CaKrCl$_2$ (R-3m, #166) by r2SCAN+rVV10 => unit-cell volume (hexagonal axes) 383.5 Å³, number of formula units Z 3, volume per atom 31.96 Å³
ordered Mg$_{0.5}$Cd$_{0.25}$Zn$_{0.25}$Se (P-4m2, #115) by r2SCAN meta-GGA => unit-cell volume (8 atoms) 207.8 Å³, volume per atom 25.98 Å³
BaAl$_2$Mn$_2$O$_8$ (P-3, #147) by r2SCAN meta-GGA => unit-cell volume (Z = 1) 204.5 Å³
VWO5 (P1) by r2SCAN meta-GGA => unit-cell volume 90.27 Å³, number of atoms in the cell 7
NiSn (P6$_3$/mmc, #194) by r2SCAN meta-GGA => unit-cell volume (4 atoms) 68.00 Å³
Ba(O2)2 (P21/c) by r2SCAN meta-GGA => unit-cell volume (20 atoms) 339.2 Å³
Zr2AlB (R-3m) by DFT (PBEsol) => unit-cell volume (hexagonal axes, 12 atoms) 213.2 Å³
Rb$_3$(AsF$_6$)F (P4/mbm, #127) by r2SCAN meta-GGA => unit-cell volume 392.0 Å³, number of atoms in the cell 22
Sr$_4$PbO$_6$ (R-3c, #167) by DFT-LDA => unit-cell volume (hexagonal axes) 1004 Å³, number of formula units Z 6, volume per atom 15.22 Å³
Ni$_2$AgCu$_6$Sn$_3$ (Imm2, #44) by DFT (PBEsol) => unit-cell volume 334.6 Å³, number of atoms in the cell 24
WPd$_3$ (Pmmn, #59) by r2SCAN meta-GGA => unit-cell volume (8 atoms) 118.4 Å³
B$_2$AsSb (P-4m2, #115) by PET-OMAD-S+D3(BJ) (machine-learned potential) => unit-cell volume (4 atoms) 60.94 Å³, volume per atom 15.23 Å³
Cs$_4$Rb$_3$Ni$_2$F$_{11}$ (I4mm, #107) by r2SCAN+U => unit-cell volume (40 atoms) 795.2 Å³, volume per atom 19.88 Å³
Cd2MgSeTe2 (P3m1) by PET-OMat-S+D3(BJ) (machine-learned potential) => unit-cell volume (Z = 1) 191.6 Å³, volume per atom 31.93 Å³
K2RbScCl6 (Fm-3m) by LAK => unit-cell volume (Z = 4) 1334 Å³
Ti3C2N (Immm) by PET-OMat-S (machine-learned potential) => unit-cell volume (Z = 2) 119.8 Å³, volume per atom 9.985 Å³
Ru2Ge3 (P-4c2) by DFT-LDA => unit-cell volume 295.0 Å³, number of atoms in the cell 20
Ga$_2$ScAlO$_6$ (C2/m, #12) by WC => unit-cell volume 204.1 Å³, number of formula units Z 2, volume per atom 10.20 Å³
ordered Cs$_{0.5}$Rb$_{0.5}$SnI$_3$ (Pmc2$_1$, #26) by r2SCAN meta-GGA => unit-cell volume 935.6 Å³, number of atoms in the cell 20, volume per atom 46.78 Å³
GdAgGe (P-62m, #189) by rVV10 => unit-cell volume 196.4 Å³, number of atoms in the cell 9
AuSiAs (R3m, #160) by r2SCAN meta-GGA => unit-cell volume (hexagonal axes) 203.8 Å³, number of atoms in the cell 9, volume per atom 22.64 Å³
BiIn$_2$Se$_4$ (Imma, #74) by r2SCAN+rVV10 => unit-cell volume (Z = 4) 816.5 Å³
Cs$_2$ScAlTe$_4$ (C2, #5) by PET-OMAD-S (machine-learned potential) => unit-cell volume (16 atoms) 656.9 Å³
SiGe (Imm2, #44) by GFN1-xTB (tight binding) => unit-cell volume 277.7 Å³, number of formula units Z 6
Nd$_4$Cu$_2$O$_7$ (C2/m, #12) by r2SCAN+U+rVV10 => unit-cell volume 380.9 Å³, number of formula units Z 2
Tl$_3$USn$_2$S$_6$ (C2/m, #12) by r2SCAN+rVV10 => unit-cell volume (Z = 2) 636.7 Å³
Y2Pd2Si (C2/m) by PET-OMat-S (machine-learned potential) => unit-cell volume 203.7 Å³, number of formula units Z 2, volume per atom 20.37 Å³
TiIr (P4/mmm, #123) by PET-OMat-S (machine-learned potential) => unit-cell volume 30.19 Å³, number of formula units Z 1
Ta$_4$WSi$_3$ (I4/mcm, #140) by r2SCAN meta-GGA => unit-cell volume (Z = 4) 494.1 Å³
ZrSiCSn (P3m1, #156) by DFT (PBEsol) => unit-cell volume (Z = 3) 215.5 Å³
lithium tetrahydroberyllate (Fd-3m, #227) by r2SCAN+D3 => unit-cell volume 398.2 Å³, number of atoms in the cell 56
Li$_2$Ba$_3$B$_{12}$Se$_3$ (P-4m2, #115) by r2SCAN meta-GGA => unit-cell volume 302.6 Å³, number of formula units Z 1